| Compound | Space group | Theory | Result | experimental value |
|---|---|---|---|---|
| rhombohedral RbOsF6 | R-3m | DFT-r2SCAN | ΔE_hull 0.0 meV per atom; cohesive energy (E_coh) 4.18 eV/atom; density 4.92 g cm⁻³; energy of formation including the spin-orbit interaction -2.415 eV/atom | - |
| cubic TaP2O7 | Pa-3 | DFT-r2SCAN | ΔE_hull 87 meV per atom; cohesive energy (E_coh) 5.94 eV/atom; density 4.04 g cm⁻³; energy of formation including the spin-orbit interaction -2.474 eV/atom | - |
| trigonal Ba6NiZn | P-31c | DFT-r2SCAN | ΔE_hull 60 meV per atom; cohesive energy (E_coh) 2.30 eV/atom; density 3.76 g cm⁻³ | - |
| Li3Mg5SnAs3 | R3m | DFT-r2SCAN | ΔE_hull 34 meV per atom; cohesive energy (E_coh) 2.80 eV/atom; density 3.16 g cm⁻³; energy of formation including the spin-orbit interaction -0.702 eV/atom | - |
| orthorhombic CsKLiCl3 | Cmcm | r2SCAN+rVV10 | ΔE_hull 36 meV per atom; cohesive energy (E_coh) 3.43 eV/atom; density 2.57 g cm⁻³ | - |
| trigonal SrGaNpO6 | P-31c | DFT-r2SCAN | ΔE_hull 146 meV per atom; cohesive energy (E_coh) 5.51 eV/atom; density 6.21 g cm⁻³; energy of formation including the spin-orbit interaction -2.666 eV/atom | - |
| rhombohedral Cs4SrI6 | R-3c | r2SCAN+rVV10 | ΔE_hull 4 meV per atom; cohesive energy (E_coh) 3.10 eV/atom; density 4.10 g cm⁻³; energy of formation including the spin-orbit interaction -1.833 eV/atom | - |
| rhombohedral PbMgO3 | R3c | DFT-r2SCAN | ΔE_hull 0.0 meV per atom; cohesive energy (E_coh) 4.40 eV/atom; density 7.70 g cm⁻³; energy of formation including the spin-orbit interaction -1.743 eV/atom | - |
| monoclinic Cs2AgF3 | C2/c | DFT-r2SCAN | ΔE_hull 50 meV per atom; cohesive energy (E_coh) 3.41 eV/atom; density 4.85 g cm⁻³ | - |
| hexagonal Ge3Sb2O9 | P63/m | r2SCAN+rVV10 | ΔE_hull 54 meV per atom; cohesive energy (E_coh) 4.79 eV/atom; density 4.88 g cm⁻³; energy of formation including the spin-orbit interaction -1.681 eV/atom | - |
| rhombohedral Tl4Y3BiSe8 | R-3m | r2SCAN+rVV10 | ΔE_hull 3 meV per atom; cohesive energy (E_coh) 4.24 eV/atom; density 6.93 g cm⁻³; energy of formation including the spin-orbit interaction -1.273 eV/atom | - |
| orthorhombic Pb2MgPuO8 | Cmmm | DFT-r2SCAN | ΔE_hull 55 meV per atom; cohesive energy (E_coh) 4.61 eV/atom; density 8.25 g cm⁻³; energy of formation including the spin-orbit interaction -1.829 eV/atom | - |
| trigonal Cu2ScInO4 | P-3m1 | DFT-r2SCAN | ΔE_hull 19 meV per atom; cohesive energy (E_coh) 5.15 eV/atom; density 5.52 g cm⁻³ | - |
| triclinic C19H20Ru | P-1 | r2SCAN+rVV10 | ΔE_hull 161 meV per atom; cohesive energy (E_coh) 5.00 eV/atom; density 1.72 g cm⁻³ | - |
| Rb4LaAc3S8 | R-3m | r2SCAN+rVV10 | ΔE_hull 3 meV per atom; cohesive energy (E_coh) 4.91 eV/atom; density 4.61 g cm⁻³; energy of formation including the spin-orbit interaction -2.182 eV/atom | - |
| tetragonal Li2CdI4 | I-4 | r2SCAN+rVV10 | ΔE_hull 18 meV per atom; cohesive energy (E_coh) 2.55 eV/atom; density 4.22 g cm⁻³; energy of formation including the spin-orbit interaction -1.052 eV/atom | - |
| Tl2BaUCl8 | Pmmm | r2SCAN+rVV10 | ΔE_hull 50 meV per atom; cohesive energy (E_coh) 4.00 eV/atom; density 4.90 g cm⁻³; energy of formation including the spin-orbit interaction -2.019 eV/atom | - |
| monoclinic Cs2K3TlCl6 | C2/m | r2SCAN+rVV10 | ΔE_hull 32 meV per atom; cohesive energy (E_coh) 3.31 eV/atom; density 3.25 g cm⁻³; energy of formation including the spin-orbit interaction -2.080 eV/atom | - |
| rhombohedral TlAg2RuCl6 | R-3 | r2SCAN+rVV10 | ΔE_hull 60 meV per atom; cohesive energy (E_coh) 3.13 eV/atom; density 4.73 g cm⁻³; energy of formation including the spin-orbit interaction -0.786 eV/atom | - |
| triclinic vanadyl trifluoride | P1 | r2SCAN+rVV10 | ΔE_hull 16 meV per atom; cohesive energy (E_coh) 4.96 eV/atom; density 3.41 g cm⁻³ | VOF3 (phase not stated): density = 2.459 g/cm³ (293 K, pycnometry) |
| tetragonal CdFe2F6 | P42/mnm | r2SCAN+U | ΔE_hull 23 meV per atom; density 4.73 g cm⁻³ | - |
| rhombohedral Mn2Fe3Sb(PO4)6 | R3 | r2SCAN+U | ΔE_hull 9 meV per atom; density 3.58 g cm⁻³; energy of formation including the spin-orbit interaction -2.239 eV/atom | - |
| cubic Ba2BiFeO6 | Fm-3m | r2SCAN+U | ΔE_hull 0.0 meV per atom; density 7.47 g cm⁻³; energy of formation including the spin-orbit interaction -2.131 eV/atom | - |
| RbNaPuO3 | P21/m | DFT-r2SCAN | ΔE_hull 41 meV per atom; cohesive energy (E_coh) 4.76 eV/atom; density 6.29 g cm⁻³; energy of formation including the spin-orbit interaction -2.517 eV/atom | - |